Simulation summary

Within LDA, Ni2GeS4 (Fd-3m, cubic) is found to have a unit cell volume (Z = 8) of 883.5 Å³ and a volume per atom of 15.78 Å³. lithium hexafluoroplumbate (Li2PbF6) (P-31m, trigonal) was studied in TM, where its unit cell volume equals 100.1 Å³ and its number of formula units Z equals 1. Within PET-OMAD-S (machine-learned potential), chalcopyrite CdGeP2 (I-42d) is found to have a unit cell volume of 353.9 Å³ and a number of formula units Z of 4. Within r2SCAN, Lu2Tc3Ge (P63/mmc) is found to have a unit cell volume of 211.2 Å³ and a number of atoms in the cell of 12. Ir2CoNiAl4 (P4/mmm, tetragonal) was studied in MACE-MPA-0 (machine-learned potential), where its unit cell volume equals 102.5 Å³, its number of atoms in the cell equals 8 and its volume per atom equals 12.81 Å³. Within LDA, AgWO3 (Pm-3m, cubic) is found to have a unit cell volume of 56.94 Å³ and a number of formula units Z of 1. Ca2Ag2BiSb (Pmc21, orthorhombic) was studied in r2SCAN, where its unit cell volume (12 atoms) equals 309.2 Å³. Ru2SnSeS2 (Pc, monoclinic) was studied in SevenNet-0+D3(BJ) (machine-learned potential), where its unit cell volume (Z = 2) equals 208.3 Å³ and its volume per atom equals 17.36 Å³. YbHfTa3Ge4 (P21, monoclinic) was studied in r2SCAN, where its unit cell volume equals 318.4 Å³ and its number of atoms in the cell equals 18. Within PBEsol, RhPd5 (P4/mmm) is found to have a unit cell volume of 86.25 Å³ and a number of formula units Z of 1. Within rVV10, CTe2 (P-3m1) is found to have a unit cell volume (Z = 1) of 66.65 Å³. Within r2SCAN, Sr5Nb3VO15 (P3m1, trigonal) is found to have a unit cell volume (24 atoms) of 311.6 Å³. Ruddlesden-Popper Ba3Zr2S7 (P42/mnm, tetragonal) was studied in r²SCAN+rVV10, where its unit cell volume equals 1277 Å³ and its number of atoms in the cell equals 48. Within PET-OMAD-S (machine-learned potential), ZrGaSn2 (I4/mmm, tetragonal) is found to have a unit cell volume of 166.1 Å³ and a number of formula units Z of 2. InSb3Te6 (R3m, rhombohedral) was studied in LDA, where its unit cell volume (hexagonal axes, 30 atoms) equals 924.8 Å³. Within r2SCAN, chalcopyrite CuInSe2 (I-42d) is found to have a unit cell volume of 393.4 Å³ and a number of atoms in the cell of 16. Within PET-MAD-S 1.6 (machine-learned potential), SrAu2AgZn2 (P-3m1, trigonal) is found to have a unit cell volume (6 atoms) of 124.0 Å³ and a volume per atom of 20.67 Å³. Within r²SCAN+rVV10, Tb5S7 (C2/m, monoclinic) is found to have a unit cell volume of 547.7 Å³ and a number of formula units Z of 2. Within PBEsol, Ti2Mo2CN (Cmmm, orthorhombic) is found to have a unit cell volume of 146.8 Å³, a number of atoms in the cell of 12 and a volume per atom of 12.23 Å³. ZnB2Se4 (I-4, tetragonal) was studied in r²SCAN+rVV10, where its unit cell volume (14 atoms) equals 258.4 Å³ and its volume per atom equals 18.46 Å³. Within r²SCAN+U, BaFe2TiO6 (R3m, rhombohedral) is found to have a unit cell volume (hexagonal axes, 240 atoms) of 2851 Å³. ZrTiAg (I4mm) was studied in PET-OMat-S (machine-learned potential), where its unit cell volume (6 atoms) equals 116.5 Å³. Within r2SCAN, La8MnIr24Ga15 (Cmm2) is found to have a unit cell volume of 1694 Å³, a number of formula units Z of 2 and a volume per atom of 17.65 Å³. Within WC, anti-CdCl2-type caesium oxide (R-3m, rhombohedral) is found to have a unit cell volume (hexagonal axes, Z = 3) of 317.2 Å³.